First-principles data

Formula; Symmetry; Functional; Calculated Eg [eV]
C2H5N3O3; Cc; OFR2; 3.14